* Cu2Hg2Ga2TeS5 [P1], on the lattice of Cu2Hg2In2TeS5: PET-OMAD-S (machine-learned potential) lowest optical-branch frequency at the BZ center (negative for an imaginary mode) 30.85 cm⁻¹
* cubic Mo₃Fe [No. 223], on the lattice of V3Fe: PBEsol incompressibility 492 GPa
* orthorhombic FrGdMnSe₃ [No. 63]: r²SCAN+rVV10 distance to the convex hull 0.0 meV per atom, density 5.93 g/cm3, SOC-corrected formation energy -1.654 eV/atom
* Cmc21 Si2N2O(110) on P63/mmc CaIn2P2(0001): r²SCAN+rVV10 with HSE06 band edges valence band lineup (film measured from the substrate) -2.21 eV, conduction band lineup (film measured from the substrate) 3.30 eV
* Pb3MgSe2Te2 [R3m]: r²SCAN conduction-band effective mass 0.24 m_0
* L12 scandium trialuminide, neutral aluminum monovacancy, Al-rich: r²SCAN defect formation enthalpy ΔHf 1.52 eV
* tetragonal vanadium monotelluride [No. 129]: r²SCAN+U+rVV10 and PBEsol+U frequency of the most intense IR-active phonon 199 cm⁻¹, IR intensity of the most intense mode 31.2 km/mol, infrared intensity sum 59.2 km/mol, wavenumber of the highest-lying longitudinal polar phonon 260 cm⁻¹
* GaBPSb [Cm], Si substituting for P (next to 1 B), 1 in 6: r²SCAN cell length a 19.63 angstrom, length of lattice vector b 3.724 angstrom, c-axis length 6.646 angstrom, average distance from the dopant site to its nearest neighbor 1.995 angstrom, change in average atomic volume 0.356 %